Computed values

half-Heusler AsHfIr (space group F-43m, #216) was studied in optB88-vdW, where its unit cell volume (Z = 4) equals 233.3 Å³.
Within r²SCAN, hexagonal BaHgSn (space group P6₃/mmc, #194) is found to have a unit-cell volume of 205.4 Å³ and a number of formula units Z of 2.
Within TM, rhombohedral Al₄PtRh₃ (space group R-3m, #166) is found to have a volume of the unit cell (hexagonal axes, Z = 3) of 322.5 Å³.
Within MACE-MPA-0 (machine-learned potential), tetragonal Ag₄Rh (space group I4/m, #87) is found to have a conventional cell volume of 171.2 Å³ and a number of atoms in the cell of 10.
tetragonal Ga₂Gd₃ (space group P4/mbm, #127) was studied in r²SCAN, where its unit cell volume (Z = 2) equals 260.4 Å³.
orthorhombic AlInO₃ (space group Pnma, #62) was studied in PBE, where its unit-cell volume (20 atoms) equals 202.8 Å³.
Within BEEF-vdW, cubic ErPt₂ (space group Fd-3m, #227) is found to have a unit cell volume of 455.3 Å³ and a number of atoms in the cell of 24.
cubic Bi₂Pt₃S₂ (space group I2₁3, #199) was studied in r²SCAN, where its unit cell volume (Z = 4) equals 613.2 Å³.
Within PET-MAD-S 1.6 (machine-learned potential), Ba2SrIn2AsP3 (space group Cm) is found to have a unit-cell volume of 517.3 Å³ and a number of formula units Z of 2.
Within optB86b-vdW, hexagonal AgAuI₂ (space group P6₃/mmc, #194) is found to have a cell volume V of 280.2 Å³ and a number of formula units Z of 2.
TiMoAg3Al3 (space group Pmmm) was studied in PBEsol, where its unit cell volume (8 atoms) equals 127.0 Å³ and its volume per atom equals 15.87 Å³.
Within PBEsol, monoclinic Au₂Bi₂Sn (space group P2₁/m, #11) is found to have a unit cell volume (10 atoms) of 260.0 Å³.
Within r2SCAN-L, cubic MgNi₂Sn (space group Fm-3m, #225) is found to have a unit cell volume (Z = 4) of 230.8 Å³.
Lu2O2Se (space group P-3m1) was studied in r²SCAN, where its unit cell volume (Z = 1) equals 81.00 Å³.
Within MACE-MPA-0 (machine-learned potential), orthorhombic As₂Li₉Sb (space group Immm, #71) is found to have a conventional cell volume (Z = 2) of 373.3 Å³.
TiSiC2 (space group P63mc) was studied in PBE, where its unit cell volume (Z = 2) equals 94.59 Å³.
tetragonal Mo₂VW₃ (space group P4/mmm, #123) was studied in HSE06, where its cell volume V equals 91.13 Å³ and its number of formula units Z equals 1.
tetragonal SbTiZr (space group I4/mmm, #139) was studied in r2SCAN+rVV10, where its unit cell volume equals 244.9 Å³ and its number of formula units Z equals 4.
rock-salt SrO (space group Fm-3m) was studied in PET-MAD-S 1.6 (machine-learned potential), where its conventional cell volume (8 atoms) equals 137.8 Å³ and its volume per atom equals 17.23 Å³.
Within rigid-ion Morse (force field), delafossite AlCuO₂ (space group R-3m, #166) is found to have a volume of the conventional unit cell (hexagonal axes, 12 atoms) of 118.1 Å³ and a volume per atom of 9.841 Å³.
Within r²SCAN, Li2Ni3F12 (space group Cmm2) is found to have a volume of the conventional unit cell (34 atoms) of 354.3 Å³.
monoclinic CSi₇ (space group Cm, #8) was studied in r²SCAN, where its unit-cell volume equals 278.2 Å³ and its number of atoms in the cell equals 16.
CsCl-type AgGd was studied in PET-OMat-S (machine-learned potential), where its unit cell volume equals 50.09 Å³, its number of formula units Z equals 1 and its volume per atom equals 25.04 Å³.
Within r2SCAN+rVV10, Na2MgCl4 (space group Imma) is found to have a unit cell volume of 675.4 Å³ and a number of formula units Z of 4.